DFT results

Calculations on rhombohedral UCdO₄ (+1.5% biaxial strain in the (0001) plane) with r2SCAN yield a wavenumber of the lowest-lying optical phonon at the Brillouin zone centre (negative if imaginary) of 91.88 cm^-1, a direction-averaged optical dielectric constant of 6.319, a static refractive index n(0) averaged over directions of 2.514 and a Δn (ne − no) of -0.240.

With PBEsol, we obtain for LaAuZnP2 (P3m1) a wavenumber of the lowest-lying optical phonon at the Brillouin zone centre (negative if imaginary) of 53.68 cm^-1.